Al on Si's site in monoclinic Cu2SiS3 (Cc) was studied in r2SCAN with HSE06 band edges, where its unpaired electrons (charge 0) equals 1 and its unpaired electrons (charge -1) equals 0.00.